r2SCAN meta-GGA predicts that V₂Cr₄C₃P₃ (C2/c) has a mean Bader atomic volume of vanadium of 8.3 Å³, a mean Bader atomic volume of chromium of 8.4 Å³, a mean Bader atomic volume of carbon of 10.5 Å³ and a mean Bader atomic volume of phosphorus of 16.4 Å³.